DFT results

AgKO (P4/nmm)
functional: DFT-PBEsol
unit cell volume: 100.9 Å³
number of formula units Z: 2
volume per atom: 16.81 Å³

WPtCl6 (C2/m)
functional: DFT-r2SCAN
unit cell volume (Z = 4): 831.4 Å³